crystal & space group & theory & result \\
\hline
Bi₂MgSnO₆ & P2₁/c, no. 14 & r²SCAN & me* at 16° from c 0.43 m_e; electron effective mass at 16° from the normal to the bc plane 0.88 m_e; me* along b 2.0 m_e \\
CsReBrCl₃ & Ama2, no. 40 & r²SCAN+rVV10 & conduction-band effective mass along c 24 m_e; me* along a 33 m_e \\
CsAcPdO3 & C2/m & r²SCAN & me* along b 0.17 m_e; electron effective mass along a direction 6° from [100] 1.8 m_e; me* (6° from c*) 19 m_e \\
La₄N₂S₃ & C2/c, no. 15 & r²SCAN & electron effective mass at 9° from [101] 0.77 m_e; electron effective mass at 28° from [10−1] 0.85 m_e; me* along b 3.8 m_e \\
Tl2HfF6 & P-3m1 & r²SCAN & mn* parallel to the (001) plane 0.56 m_e; conduction-band effective mass along c 0.75 m_e \\
AsI3F6 & P-1 & r²SCAN+rVV10 & electron effective mass at 17° from [111] 2.4 m_e; electron effective mass at 19° from [11−1] 5.4 m_e; electron effective mass at 17° from [1−10] 18 m_e \\
C₁₀H₁₄DyN₃O₁₀ & P-1, no. 2 & r²SCAN+rVV10 & electron effective mass me* (2° off the b-axis) 9.3 m_e \\
LaSiBO₅ stillwellite & P3₁, no. 144 & r²SCAN & conduction-band effective mass along c 44 m_e \\
Zn₃Ti₂O₇ & Cmc2₁, no. 36 & r²SCAN & conduction-band effective mass along c 1.4 m_e; me* along b 1.8 m_e; me* along a 37 m_e \\
RuOF₂ & P2₁, no. 4 & r²SCAN & electron effective mass along a direction 3° from [100] 1.6 m_e; me* along b 1.6 m_e; me* (3° from c*) 11 m_e \\
Tl₂AgCuCl₄ & I-42m, no. 121 & r²SCAN+rVV10 & mn* parallel to the (001) plane 0.83 m_e; conduction-band effective mass along c 0.20 m_e \\
MgRhOsO₆ & P4₂nm, no. 102 & r²SCAN & mn* parallel to the (001) plane 0.66 m_e \\
NaTlPtO4 & Imma & r²SCAN & me* along b 0.59 m_e; conduction-band effective mass along c 0.65 m_e; me* along a 0.70 m_e \\
Ca₂W₃O₈ & Cm, no. 8 & r²SCAN+U & me* along b 1.8 m_e; conduction-band effective mass along c 20 m_e \\
BaSm₂Ti₃O₁₀ & Cmcm, no. 63 & r²SCAN & me* along a 0.44 m_e; conduction-band effective mass along c 0.53 m_e \\
Fr₂SnAs₂S₆ & P-3m1, no. 164 & r²SCAN+rVV10 & mn* parallel to the (001) plane 0.17 m_e; conduction-band effective mass along c 6.7 m_e \\
Bi₂Se₂S & R-3m, no. 166 & r²SCAN+rVV10 & mn* parallel to the (001) plane 0.14 m_e; conduction-band effective mass along c 0.50 m_e \\
SrMnTeO₆ & P312, no. 149 & r²SCAN+U & mn* parallel to the (001) plane 7.7 m_e; conduction-band effective mass along c 9.0 m_e \\
K₃Na₂I₃Br₂ & I4/mmm, no. 139 & r²SCAN+rVV10 & mn* parallel to the (001) plane 0.40 m_e; conduction-band effective mass along c 0.44 m_e \\
Cs₃BiV₂O₈ & P-3m1, no. 164 & r²SCAN & mn* parallel to the (001) plane 4.8 m_e; conduction-band effective mass along c 33 m_e \\
IrTe₆Cl₃ & R-3c, no. 167 & r²SCAN+rVV10 & mn* parallel to the (001) plane 1.3 m_e; conduction-band effective mass along c 0.34 m_e \\
KCaCdBr₅ & C2/c, no. 15 & r²SCAN+rVV10 & me* along b 0.41 m_e; me* (16° from c*) 0.42 m_e; electron effective mass along a direction 16° from [100] 0.48 m_e \\
InGaTe3 & Cc & r²SCAN+rVV10 & electron effective mass at 3° from [101] 0.19 m_e; electron effective mass at 3° from [10−1] 0.50 m_e; me* along b 0.74 m_e \\
sanguite (potassium trichlorocuprate(II)) & P2₁/c, no. 14 & r²SCAN & electron effective mass at 15° from [101] 9.4 m_e; me* along b 16 m_e \\